First-principles data

HSE06 hybrid DFT run on niobium tungsten aluminum nitride (NbW3Al2N6) in P1, neutral vacant N site (VN) (site 4 of 4), 36-atom supercell finished: density of states within about 0.4 eV of the Fermi level = 0.180 states/eV per atom
r2SCAN meta-GGA run on lanthanum lead germanide (La2PbGe2) in P4/mbm finished: density of states within about 0.4 eV of the Fermi level = 0.424 states/eV per atom
HSE06 hybrid DFT run on calcium iridium zinc phosphide (Ca2Ir4ZnP3) in P-4m2, neutral Zn on the P site (ZnP) (5-fold site), 30-atom supercell finished: density of states within about 0.4 eV of the Fermi level = 0.273 states/eV per atom
HISS run on zirconium titanium carbide (ZrTi3C2) in P-3m1, P atom occupying a C lattice site (PC) (next to 6 Ti), 1 in every 12 substituted finished: density of states within about 0.4 eV of the Fermi level = 0.418 states/eV per atom